DFT results

## GaVSe3 in P21/m
r2SCAN + spin-orbit coupling results
orbital magnetic moment of vanadium with spins along the b axis: -0.018 μB